HfZr3Bi4 in Pmmn, neutral Hf-on-Zr antisite (next to 6 Bi, 2 Hf and 2 Zr), 32-atom cell, from the pure elements by rVV10 (remark: doubtful: it includes the strain energy of another functional's geometry) → formation enthalpy 0.40 eV
YAuBi2 in P4/mmm, neutral Y vacancy, 32-atom cell, from the pure elements by DFT-LDA (remark: doubtful: it includes the strain energy of another functional's geometry) → formation enthalpy 2.36 eV
SbZr2 in I4/mmm, tetragonal, neutral Zr vacancy defect (VZr) (5-fold site), 30-atom cell, Zr-rich by PET-OMat-S (machine-learned potential) → formation enthalpy 1.91 eV
Ca3Pd2 in P4/mbm, tetragonal, neutral Ca vacancy defect (VCa) (4-fold site), 30-atom cell, Pd-rich by DFT (PBEsol) → formation enthalpy 0.59 eV
As2C2Hf3V in P3m1, trigonal, neutral H interstitial (H_i), 32-atom cell, from the pure elements by SCAN+rVV10 (remark: doubtful: it includes the strain energy of another functional's geometry) → formation enthalpy 0.39 eV
CoPtZn2 in P4/mmm, tetragonal, neutral Pt vacancy defect (VPt), 32-atom cell, from the pure elements by MACE-MPA-0 (machine-learned potential) → formation enthalpy 1.66 eV
C3V2Zr2 in C2/m, monoclinic, neutral vanadium vacancy defect (Va_V), V-rich by r2SCAN meta-GGA → formation enthalpy 4.46 eV
Al8Ir2Mo in Immm, orthorhombic, neutral antisite Al on the Ir sublattice (AlIr), 44-atom cell, from the pure elements by DFT (PBEsol) → formation enthalpy 4.06 eV
Bi2O6S in C2/c, monoclinic, neutral O vacancy defect (VO), site 8f at 0.01 0.25 0.4, O-rich by r2SCAN meta-GGA → formation enthalpy 2.66 eV
CoGa2Sc4Zn in R-3m, rhombohedral, neutral antisite Ga on the Sc sublattice (GaSc) (14-fold site), 32-atom cell, from the pure elements by vdW-DF-cx (remark: doubtful: it includes the strain energy of another functional's geometry) → formation enthalpy 1.02 eV
AuCeSn in P63mc, hexagonal, neutral Au vacancy defect (VAu), Au-rich by r2SCAN meta-GGA → formation enthalpy 1.51 eV
AsGeTe3 in P-31m, trigonal, neutral As vacancy defect (VAs), As-rich by r2SCAN+rVV10 → formation enthalpy 1.11 eV